Computed values

DFT-LDA run on Cd6SeS3Te2 [C2] (remark: doubtful: it includes the strain energy of another functional's geometry) finished: energy of mixing ΔE_mix (reference states: Cd3Se2Te and Cd3S2Te, both in space group I-4m2) = 1.115 meV atom⁻¹
r²SCAN+rVV10 run on Ba5Sb2OSe [P4/mmm], (001) surface, ending in BaSe over Ba, from the bulk band edges finished: valence band maximum below the vacuum level = 3.41 eV
r2SCAN meta-GGA run on amorphous Ni68Si27Ta5 (remark: a learned potential made the glass; this method failed its lab check) finished: sum of electronic and vibrational thermal conductivities at room temperature = 5.80 W m⁻¹ K⁻¹, electronic thermal conductivity κe at room temperature = 5.03 W m⁻¹ K⁻¹, vibrational thermal conductivity at room temperature = 0.77 W m⁻¹ K⁻¹
r2SCAN meta-GGA run on a-Fe51Co35Ta14 (remark: a learned potential made the glass) finished: ρ = 9.942 g/cm^3, average number of nearest neighbors per atom = 12.705, mean bond length = 2.617 Å, E_form = 0.075 eV atom⁻¹